compound & space group & functional & remark & result \\
\hline
LiLaGdSbTe$_{2}$ & Cmcm & r²SCAN & - & largest atomic moment 7.03 μB; magnetisation 0.00 T; lead of parallel spins over the best other order -1 meV per magnetic atom \\
RbAgCrF$_{6}$ & F$\bar{4}$3m & r2SCAN+U & - & largest atomic moment 1.66 μB; magnetisation 0.15 T; lead of parallel spins over the best other order -0.4 meV per magnetic atom \\
Pb$_{2}$Mn$_{3}$O$_{8}$ & C2/m & r2SCAN+U+rVV10 & - & largest atomic moment 2.63 μB; magnetisation 0.62 T; lead of parallel spins over the best other order 1 meV per magnetic atom \\
Gd$_{4}$CO$_{4}$ & R$\bar{3}$m & GGA-PBE & - & largest atomic moment 6.86 μB; magnetisation 0.00 T; lead of parallel spins over the best other order -4.4 meV per magnetic atom \\
MnFeIr$_{4}$ & P4/mmm & GGA-PBE & - & largest atomic moment 2.73 μB; magnetisation 0.00 T; size of the spin polarisation at Fermi level 0.0 %; lead of parallel spins over the best other order -217 meV per magnetic atom \\
Ba$_{2}$LuPuO$_{6}$ & C2/m & r²SCAN & - & largest atomic moment 2.74 μB; magnetisation 0.00 T; lead of parallel spins over the best other order -2 meV per magnetic atom \\
Sr2HI2 & R3m & rev-vdW-DF2 & - & largest atomic moment 0.06 μB \\
NiH & Pm$\bar{3}$m & GGA-PBE & - & largest atomic moment 0.23 μB; magnetisation 0.17 T; size of the spin polarisation at Fermi level 54 %; lead of parallel spins over the best other order 2 meV per magnetic atom \\
MgNbCo2 & Fm-3m & r²SCAN & - & largest atomic moment 1.40 μB; magnetisation 0.00 T; size of the spin polarisation at Fermi level 0.0 %; lead of parallel spins over the best other order -71 meV per magnetic atom \\
CsK$_{2}$Cu$_{2}$Cl$_{7}$ & Ccce & r2SCAN+rVV10 & - & largest atomic moment 0.51 μB; magnetisation 0.00 T \\
Sc$_{2}$Co$_{3}$Si$_{5}$ & Ibam & r²SCAN & the magnetic order is undecided & largest atomic moment 0.43 μB; magnetisation 0.04 T; size of the spin polarisation at Fermi level 2 %; lead of parallel spins over the best other order 2 meV per magnetic atom \\
CsMnWCl$_{7}$ & P4$_{2}$/mmc & r2SCAN+rVV10 & - & largest atomic moment 4.35 μB; magnetisation 0.00 T; lead of parallel spins over the best other order -8.4 meV per magnetic atom \\
LiMnN & P4/nmm & r2SCAN+rVV10 & - & largest atomic moment 3.34 μB; magnetisation 0.00 T; lead of parallel spins over the best other order -700 meV per magnetic atom \\
SnV2O5 & Pmmn & r2SCAN+rVV10 & - & largest atomic moment 0.69 μB; magnetisation 0.00 T; lead of parallel spins over the best other order -10 meV per magnetic atom \\
Na$_{2}$Mn$_{3}$F$_{12}$ & R$\bar{3}$ & r2SCAN+U & the magnetic order is undecided & largest atomic moment 4.10 μB; magnetisation 0.60 T; lead of parallel spins over the best other order 0.0 meV per magnetic atom \\
VO & P$\bar{3}$m1 & r2SCAN+U & - & largest atomic moment 2.18 μB; magnetisation 0.00 T; lead of parallel spins over the best other order -377.3 meV per magnetic atom \\
NaFeZr2F11 & C2/m & GGA-PBE & - & largest atomic moment 3.40 μB; magnetisation 0.00 T; lead of parallel spins over the best other order -1 meV per magnetic atom \\
ZnNb$_{2}$S$_{4}$ & F$\bar{4}$3m & r²SCAN & - & largest atomic moment 0.23 μB; magnetisation 0.00 T; size of the spin polarisation at Fermi level 0.0 %; lead of parallel spins over the best other order -9 meV per magnetic atom \\
Mn$_{6}$Fe$_{3}$InGa$_{2}$ & Imm2 & r²SCAN & - & largest atomic moment 3.72 μB; magnetisation 0.00 T; size of the spin polarisation at Fermi level 0.0 %; lead of parallel spins over the best other order -35.7 meV per magnetic atom \\
TiFe2Be & Fm-3m & r²SCAN & - & largest atomic moment 1.54 μB; magnetisation 0.52 T; size of the spin polarisation at Fermi level 81 % \\
KRuO3 & R-3 & r2SCAN+rVV10 & - & largest atomic moment 1.37 μB; magnetisation 0.00 T; lead of parallel spins over the best other order -261 meV per magnetic atom \\
SrNi$_{3}$O$_{6}$ & C2/m & r²SCAN & - & largest atomic moment 1.60 μB; magnetisation 0.00 T; lead of parallel spins over the best other order -7.6 meV per magnetic atom \\
NaSr$_{3}$RuO$_{6}$ & R$\bar{3}$c & r²SCAN & - & largest atomic moment 1.58 μB; magnetisation 0.00 T; lead of parallel spins over the best other order -21 meV per magnetic atom \\
Na$_{4}$CoH$_{6}$ & Im$\bar{3}$m & r²SCAN & - & largest atomic moment 0.49 μB; magnetisation 0.00 T; size of the spin polarisation at Fermi level 0.0 %; lead of parallel spins over the best other order -10 meV per magnetic atom \\